compound; space group; functional; magnetic moment [μB per formula unit]
RbNaO2H2; I4/mcm; r2SCAN+rVV10; 0.00
AlAgGeSe4; I-4; HSEsol; 0.00